Computed values

r2SCAN+rVV10 with HSE06 band edges gives the point defect Te_i in TlLuTe2 (R-3m) an acceptor ionization energy (-/0) of 0.59 eV, a (-/0) acceptor level below the conduction band of 0.37 eV, a (2-/-) double acceptor level above the valence band of 0.67 eV and a (2-/-) double acceptor level below the conduction band of 0.29 eV.
hybrid DFT (HSE06) predicts that the point defect Si_N in Ba3P6O6N8 (P-3) (site 6g at 0.02 0.33 0.4) has an acceptor ionization energy (-/0) of 3.10 eV and a (-/0) acceptor level below the conduction band of 2.93 eV.
DD-RSH-CAM predicts that the point defect V_O in ordered Mg0.125Zn0.875O (P3m1) (site 1b at 1/3 2/3 0.88) (remark: further charges may be stable) has a (0/2+) transition level above the valence band of 2.91 eV and a (0/2+) transition level below the conduction band of 1.46 eV.
DD-RSH-CAM gives the point defect Si_Ga in CdGa4As4Se (R3m) (site 3a at 0 0 0.4) a (0/+) donor level above the valence band of 1.29 eV and a donor ionization energy (0/+) of 0.00 eV.
hybrid DFT (HSE06) predicts that the point defect Y_Cd in cadmium telluride (P6422) has a (0/+) donor level above the valence band of 0.92 eV and a donor ionization energy (0/+) of 0.00 eV.
hybrid DFT (HSE06) predicts that substitutional Mg on the Sm site in BaSm₂PtO₅ (P4/mbm) (remark: further charges may be stable; 4f levels left out) has an acceptor ionization energy (-/0) of 0.40 eV and a (-/0) acceptor level below the conduction band of 3.50 eV.
DFT (r2SCAN) gives the Hf_Al–V_Al pair in θ-aluminium oxide (C2/m) (remark: at or just beyond a band edge in HSE06) a (3-/2-) triple acceptor level above the valence band of 5.82 eV.
hybrid DFT (HSE06) predicts that the point defect N_S in Cu2InAlS4 (I-42m) (remark: further charges may be stable) has an acceptor ionization energy (-/0) of 0.64 eV and a (-/0) acceptor level below the conduction band of 1.12 eV.
r2SCAN+rVV10 with HSE06 band edges gives Se vacancy in Bi4SeS5 (C2/m) (remark: further charges may be stable) a (0/2+) transition level above the valence band of 0.39 eV and a (0/2+) transition level below the conduction band of 0.60 eV.
DD-RSH-CAM predicts that the point defect V_Se in Sb4(P2Se6)3 (P21/c) (site 4e at 0.13 0.15 0.06) has a (0/2+) transition level above the valence band of 0.55 eV, a (0/2+) transition level below the conduction band of 1.67 eV, an acceptor ionization energy (-/0) of 1.89 eV, a (-/0) acceptor level below the conduction band of 0.33 eV, a (2-/-) double acceptor level above the valence band of 1.92 eV and a (2-/-) double acceptor level below the conduction band of 0.30 eV.
hybrid DFT (HSE06) predicts that the point defect C_Bi in Sr4BiI5 (C2/m) (remark: further charges may be stable) has an acceptor ionization energy (-/0) of 0.59 eV and a (-/0) acceptor level below the conduction band of 1.39 eV.
hybrid DFT (HSE06) gives the point defect Li_i in BeSeO3·H2O (P212121) (remark: further charges may be stable) a (0/+) donor level above the valence band of 3.88 eV and a donor ionization energy (0/+) of 2.70 eV.
hybrid DFT (HSE06) gives Cl on O's site in Bi2Ti2O7 (C2/m) (site 8j at 0.23 0.33 0.74) (remark: further charges may be stable) a (0/+) donor level above the valence band of 3.22 eV and a donor ionization energy (0/+) of 0.64 eV.
r2SCAN+rVV10 with HSE06 band edges predicts that H vacancy in CsSbH2Cl8 (P-1) has a (0/+) donor level above the valence band of 1.52 eV, a donor ionization energy (0/+) of 1.87 eV, an acceptor ionization energy (-/0) of 2.23 eV and a (-/0) acceptor level below the conduction band of 1.17 eV.
r2SCAN+rVV10 with HSE06 band edges predicts that the point defect H_i in B1 strontium telluride (remark: further charges may be stable) has a (-/+) transition level above the valence band of 1.21 eV and a (-/+) transition level below the conduction band of 1.23 eV.
hybrid DFT (HSE06) gives the point defect V_Tb in Tb3WO6(BO3) (P63) (remark: further charges may be stable; 4f levels left out) a (3-/2-) triple acceptor level above the valence band of 1.89 eV and a (3-/2-) triple acceptor level below the conduction band of 2.97 eV.